According to r²SCAN, ScAu4 [I4/m] has an electronic DOS at the Fermi energy of 0.29 per eV per atom.
According to r2SCAN+U, V₂MgO₄ [P1, triclinic] has a Pugh's ductility index (B/G) of 2.54, a longitudinal sound velocity of 8.00 km s⁻¹, a shear wave velocity of 4.06 km s⁻¹, a Debye sound velocity vD of 4.55 km s⁻¹, a θD of 615 K and a lower limit of lattice thermal conductivity of 1.8 W/m-K.
As measured, BaCl2·2H2O (P21/c) has a density of 3.097 g/cm³ (monoclinic). According to r²SCAN, BaCl₂·2H₂O [P2₁/c, monoclinic] has a hull distance of 0.0 meV atom⁻¹, a cohesive energy (E_coh) of 3.87 eV atom⁻¹ and a D_calc of 3.11 g/cm3.
At the r²SCAN level, Ti₂CaS₄ [P1̄, triclinic] shows an electronic DOS at the Fermi energy of 0.20 per eV per atom.